cubic MoNi20Zn2B6 [#225] was studied in r2SCAN, where its shear modulus equals 94 GPa and its Young's modulus equals 249 GPa.
Within r2SCAN, RbClO3 [R3m] is found to have an isochoric specific heat at 298 K of 0.554 J/(g K).
Within r2SCAN+U, triclinic MgMn2(PO4)2F2 [#2] is found to have a field gradient Vzz (Mg) of -1.17 ×10²¹ V/m², a field gradient's asymmetry (Mg) of 0.69, a quadrupole coupling size (Mg) of 5.64 MHz, a highest NQR line (Mg) of 1.57 MHz, a field gradient Vzz (P) of -2.81 ×10²¹ V/m² and a field gradient's asymmetry (P) of 0.59.
triclinic LaPdF6 [#2] was studied in r2SCAN, where its elastic constant (C44) equals 54.6 GPa, its elastic constant (C55) equals 39.1 GPa, its elastic constant (C66) equals 29.7 GPa, its elastic constant (C14) equals -23.5 GPa, its elastic constant (C15) equals 11.5 GPa and its elastic constant (C16) equals -7.1 GPa.
Within PET-MAD-S 1.6 (machine-learned potential), orthorhombic ordered In0.75Al0.25As0.25Sb0.75 [#38] is found to have a lowest optical phonon at the zone centre (negative if imaginary) of 32.62 cm⁻¹.
Within r2SCAN + spin-orbit coupling, holes in gallium(III) arsenide (remark: The undoped crystal's own electrons and holes change the coefficient by 10 μV/K or more up to 10¹⁸ per cm³ at 900 K, and the second set's often at heavier doping and lower temperature too. Those values hang on the gap, and on giving electrons and holes the same relaxation time. r2SCAN usually makes a gap too narrow. HSE06 gives these bands a gap of 1.26 eV) is found to have a highest power factor over relaxation time (with a coefficient of at least 100 microvolt per K, 300 K) of 6.1 ×10¹⁰ W/(m K² s) and a highest power factor over relaxation time (with a coefficient of at least 100 microvolt per K, 600 K) of 28 ×10¹⁰ W/(m K² s).
A vacancy on the oxygen sublattice (V_O) in stillwellite-type barium borophosphate (3b site at (0.96, 0, 1/6), chemical potential limit giving the defect's lowest formation energy) was studied in r2SCAN with HSE06 band edges (remark: further charges may be stable), where its formation energy with Fermi level in mid gap equals 2.77 eV.
Within r2SCAN with HSE06 band edges, a nitrogen interstitial (N_i) in orthorhombic LiSi2N3 [#36] is found to have a zero phonon line (electron capture at charge 0) of 3.65 eV, a relaxation energy (electron capture at charge 0) of 1.10 eV, a mean phonon energy (electron capture at charge 0) of 94 meV, a lower bound on the Huang Rhys factor (electron capture at charge 0) of 11.6, a classical barrier to nonradiative capture (electron capture at charge 0) of 1.49 eV and an emission peak if radiative (electron capture at charge 0) of 2.56 eV.
Within r2SCAN, monoclinic SrCF [#12] is found to have a highest phonon frequency of 1933 cm-1, a mean phonon frequency of 301 cm-1, a Debye temperature of the mean phonon frequency of 578 K, a widest phonon gap of 1556 cm-1, a zero point energy of 56.0 meV/atom and an isochoric specific heat at 298 K of 0.544 J/(g K).
tetragonal Sr10TiRu4O20 [#139] was studied in HSE06, where its calculated band gap equals 0.0 eV.
Within HSE06 + spin-orbit coupling, holes in rock-salt YSb [Fm-3m] is found to have a highest power factor over relaxation time (300 K) of 0.28 ×10¹⁰ W/(m K² s), a highest power factor over relaxation time (600 K) of 1.1 ×10¹⁰ W/(m K² s) and a highest power factor over relaxation time (900 K) of 2.4 ×10¹⁰ W/(m K² s).
Within r2SCAN, the 193Ir Mössbauer spectrum of Ni4IrPd3 [I4/mmm] is found to have an isomer shift against Ir metal (Ir) of 0.42 mm/s.
hexagonal LaPd6P4 [#187] was studied in r2SCAN, where its resistivity times mean free path along worst axis equals 26.1 ×10⁻¹⁶ Ω m².
Within r2SCAN, trigonal Ti6Pb2O [#164] is found to have a permittivity at 633 nm (ε1) of 1.3 and a permittivity at 633 nm (ε2) of 18.
I41/a BaWO4(101) on Pna21 MgSiN2(010) was studied in r2SCAN+rVV10 with HSE06 band edges, where its valence offset (film less substrate) equals -2.78 eV and its conduction offset (film less substrate) equals -2.16 eV.
The (10-11) surface of SrMg2Sb2 [P-3m1] (ending in Mg over Sb) was studied in r2SCAN+rVV10, where its surface energy equals 0.6 J/m2.